ZnC4N6 [Pnma] by r2SCAN+rVV10 -> cell volume 659.6 Å³, number of formula units Z 4, volume per atom 14.99 Å³
SnZrS3Se [P3m1] by r2SCAN+D3(BJ) -> cell volume (Z = 1) 142.1 Å³
Rh2PdZnO6 [Cmmm] by DFT (r2SCAN) -> cell volume 219.4 Å³, number of formula units Z 2
ZnCu4S4Te [I-4] by DFT (PBEsol) -> cell volume (Z = 2) 371.9 Å³